Task: estimate the GGA-PBEsol result for TaMn2Si (space group Fm-3m).
Answer: unit cell volume 196.0 Å³, number of formula units Z 4 and volume per atom 12.25 Å³

Task: estimate the r2SCAN+rVV10 result for Sb2Se (space group P-3m1).
Answer: unit cell volume (Z = 3) 261.6 Å³

Q: What does r²SCAN give for tetragonal Ni-Rh compound NiRh14 (space group P4_2/mnm)?
A: The unit cell volume is 423.3 Å³ and the number of atoms in the cell is 30.

Task: estimate the DFT-LDA result for triclinic NbWMo2O8 (niobium tungsten molybdenum oxide) (space group P1).
Answer: unit cell volume (12 atoms) 132.2 Å³

Task: estimate the PET-MAD-S 1.6 (machine-learned potential) result for monoclinic Cs2Li3I5 (cesium lithium iodide) (space group C2/m).
Answer: unit cell volume 777.8 Å³, number of atoms in the cell 20 and volume per atom 38.89 Å³

Task: estimate the GGA-PBEsol result for Cd3Hg2Se5 (space group R3m).
Answer: unit cell volume (hexagonal axes, 30 atoms) 852.5 Å³

Q: What does HSEsol give for tetragonal Al2CS (space group I-42d)?
A: The unit cell volume (16 atoms) is 239.2 Å³.

Task: estimate the PW91 result for chalcopyrite CuAlSe2 (space group I-42d).
Answer: unit cell volume 363.6 Å³, number of formula units Z 4 and volume per atom 22.73 Å³

Q: What does r2SCAN+rVV10 give for KNi2S3 (space group P-3m1)?
A: The unit cell volume is 240.0 Å³, the number of atoms in the cell is 12 and the volume per atom is 20.00 Å³.

Q: What does GGA-PBE give for hexagonal Ta-Al compound TaAl5 (space group P6_322)?
A: The unit cell volume (Z = 2) is 195.9 Å³.

Task: estimate the r²SCAN result for orthorhombic Ru-Ni-Pd compound Ru4Ni2Pd3 (space group Immm).
Answer: unit cell volume 240.1 Å³ and number of formula units Z 2

Q: What does BEEF-vdW give for Mg3STe2 (space group Imm2)?
A: The unit cell volume is 365.1 Å³ and the number of formula units Z is 2.

Q: What does MACE-MPA-0 (machine-learned potential) give for tetragonal In3P2Sb (space group I-4m2)?
A: The unit cell volume is 354.7 Å³ and the number of atoms in the cell is 12.

Task: estimate the MS-B86bl result for Cu3Cd (space group Pm-3m).
Answer: unit cell volume (4 atoms) 53.96 Å³

Q: What does GGA-PBE give for rhombohedral InF3 (indium fluoride) (space group R-3c)?
A: The unit cell volume (hexagonal axes) is 393.0 Å³ and the number of atoms in the cell is 24.

Q: What does MACE-MPA-0 (machine-learned potential) give for tetragonal YInOTe2 (space group P4/nmm)?
A: The unit cell volume (Z = 2) is 270.7 Å³.

Q: What does PET-OMat-S (machine-learned potential) give for trigonal BaOsFeO6 (barium osmium iron oxide) (space group P-31m)?
A: The unit cell volume (18 atoms) is 275.2 Å³.

Task: estimate the DFT-LDA result for LiCd7 (space group P-6m2).
Answer: unit cell volume (8 atoms) 152.0 Å³ and volume per atom 19.00 Å³

Task: estimate the GGA-PBEsol result for cubic Li-Er-Ni-Sn compound LiErNiSn (space group F-43m).
Answer: unit cell volume 269.6 Å³ and number of atoms in the cell 16

Q: What does r2SCAN+U give for monoclinic FeSe3O9 (space group Cc)?
A: The unit cell volume (52 atoms) is 785.7 Å³.

Q: What does PET-OMat-S (machine-learned potential) give for GeSi2O6 (space group C222)?
A: The unit cell volume is 268.0 Å³ and the number of atoms in the cell is 18.

Q: What does r2SCAN+rVV10 give for TlHg3Cd3SnSb3Se12 (space group R3)?
A: The unit cell volume (hexagonal axes) is 2091 Å³ and the number of atoms in the cell is 69.

Q: What does LAK give for D019 YAl3?
A: The unit cell volume (8 atoms) is 158.9 Å³.

Task: estimate the PET-OMAD-S+D3(BJ) (machine-learned potential) result for HfTi3N4Cl4 (space group Cmm2).
Answer: unit cell volume 388.6 Å³ and number of atoms in the cell 24

Q: What does r2SCAN+rVV10 give for tetragonal BiSnO2Cl (space group I4mm)?
A: The unit cell volume (Z = 2) is 186.1 Å³.

Q: What does r²SCAN give for Lu2Co5B4 (space group Fmmm)?
A: The unit cell volume (44 atoms) is 475.2 Å³.

Task: estimate the PBEsol+U result for monoclinic Li4TiSnN4 (lithium titanium tin nitride) (space group C2/m).
Answer: unit cell volume (20 atoms) 188.3 Å³

Q: What does r²SCAN give for orthorhombic Zn3P2O8 (space group Cmce)?
A: The unit cell volume is 582.4 Å³ and the number of atoms in the cell is 52.

Task: estimate the GGA-PBEsol result for monoclinic Sc5SnTe5 (scandium tin telluride) (space group C2/m).
Answer: unit cell volume (Z = 2) 576.7 Å³

Task: estimate the r2SCAN+rVV10 result for rocksalt AgBr.
Answer: unit cell volume (8 atoms) 189.0 Å³

Q: What does MACE-MPA-0 (machine-learned potential) give for hexagonal LiPbN (lithium lead nitride) (space group P6_3mc) (remark: doubtful: it relaxed to a cell whose proportions differ from the given one's by over 8%)?
A: The unit cell volume (Z = 2) is 100.5 Å³.

Task: estimate the HSE06+D3 result for trigonal Bi3TeCl7 (space group P3m1).
Answer: unit cell volume (Z = 1) 344.9 Å³